First-principles data

formula & symmetry & functional & result \\
\hline
Sn1 Sr4 Te5 & I4/mmm & r2SCAN+rVV10 & average Bader charge of Sr 1.48 e; average Bader charge of Sn 0.74 e; average Bader charge of Te -1.33 e \\
As2 Ca2 Sb1 & P4/mbm & r2SCAN+rVV10 & average Bader charge of Ca 1.41 e; average Bader charge of Sb -0.08 e; average Bader charge of As -1.37 e \\
Fe11 Mo1 Y1 & Imm2 & r²SCAN & average Bader charge of Y 1.67 e; average Bader charge of Mo 0.26 e; average Bader charge of Fe -0.18 e \\
Bi1 Ga1 O6 Sr2 & I4/m & r²SCAN & average Bader charge of Sr 1.63 e; average Bader charge of Bi 2.59 e; average Bader charge of Ga 2.03 e; average Bader charge of O -1.31 e \\
La2ScZrSb4 & P2/m & r2SCAN+rVV10 & average Bader charge of La 1.51 e; average Bader charge of Sc 1.58 e; average Bader charge of Zr 1.58 e; average Bader charge of Sb -1.55 e \\
Ba3CrO6 & Cmc21 & r²SCAN & average Bader charge of Ba 1.54 e; average Bader charge of Cr 2.16 e; average Bader charge of O -1.13 e \\
Cs2Pb(CO3)2 & R-3m & r²SCAN & average Bader charge of Cs 0.88 e; average Bader charge of Pb 1.56 e; average Bader charge of C 2.32 e; average Bader charge of O -1.33 e \\
Al1 Pd4 Ti1 & C2/m & r²SCAN & average Bader charge of Ti 1.56 e; average Bader charge of Pd -0.87 e; average Bader charge of Al 1.93 e \\
ScAsO3 & C2/c & r²SCAN & average Bader charge of Sc 2.15 e; average Bader charge of As 1.76 e; average Bader charge of O -1.30 e \\
Co1 O8 Ru1 Sr4 & Cmmm & r2SCAN+U & average Bader charge of Sr 1.60 e; average Bader charge of Co 1.74 e; average Bader charge of Ru 2.07 e; average Bader charge of O -1.28 e \\
H9 Ir2 Li3 & P6$_3$/mmc & r²SCAN & average Bader charge of Li 0.91 e; average Bader charge of Ir -0.07 e; average Bader charge of H -0.29 e \\
Ag1 Rh1 Sc2 & P4/mmm & r²SCAN & average Bader charge of Sc 1.57 e; average Bader charge of Rh -1.79 e; average Bader charge of Ag -1.35 e \\